r²SCAN run on NaSr₂Rh (R-3m, no. 166) finished: cell volume (hexagonal axes, Z = 3) = 474.7 Å³